formula  symmetry  functional  bulk modulus B0 [GPa]
Ni4CuZn5  P4/mmm  DFT-r2SCAN  161
ordered Na₀.₅Li₂.₅P  P4/mmm  r2SCAN+rVV10  45
Nd₄Mg₇Ge₆  C2/m  DFT-r2SCAN  64
Zr₉Co₇In₁₄  Fm3̄m  DFT-r2SCAN  107